Calculated properties

AuHgSCl in P2_1/m, No. 11
functional: r²SCAN+D3
total spin moment: 0.00 μB per formula unit

ThGeSi in Cmcm
functional: GGA-PBE
total magnetic moment per formula unit: 0.00 μB

Sn2MnF6 in P4_2/m, No. 84
functional: r²SCAN+U
magnetic moment per formula unit: 0.00 μB

NaPd2AlO6 in P-31m
functional: r²SCAN+rVV10
net magnetic moment: 0.00 μB/formula unit

MoH2F8 in P1, No. 1
functional: r²SCAN
magnetic moment per formula unit: 0.00 μB

C6H6Br2Cl2CuN4 in C2/c
functional: r²SCAN+rVV10
net moment per formula unit: 0.00 μB

Os3ReZrCe in P-3m1, No. 164
functional: GGA-PBE
M_tot: 0.00 μB per formula unit

La5Si3 in I4/mcm, No. 140
functional: HSE06
total magnetic moment per formula unit: 0.91 μB

Be2Ni4Ta3Si2 in Immm, No. 71
functional: GGA-PBE
magnetic moment: 0.00 μB per formula unit

Tl2Pt3 in P6_3/mmc, No. 194
functional: r²SCAN
magnetic moment: 0.00 μB per formula unit

FeCoNi in P2/m
functional: GGA-PBE
remark: another spin order may be lower
total spin moment: 4.91 μB/formula unit

UNaN2 in R-3m, No. 166
functional: r²SCAN
total magnetic moment: 0.00 μB/formula unit

Fe2MnPd3Ni2 in Amm2
functional: GGA-PBEsol
remark: not the ground state
magnetic moment per formula unit: 11.90 μB

Sn2Fe3Mo3 in Amm2, No. 38
functional: GGA-PBE
remark: another spin order may be lower
total spin moment: 7.16 μB per formula unit

Rh6LaGe4 in P-6m2, No. 187
functional: r²SCAN
total spin moment per formula unit: 0.00 μB

LiBiO4H2 in C2/c, No. 15
functional: r²SCAN+D4
magnetic moment: 0.00 μB/formula unit